formula  symmetry  system  theory  work function [eV]
GeNi8Si7  #2  (0 1 0) surface, Ni-terminated, with Si, Ni, Si and Ge beneath  r²SCAN  4.79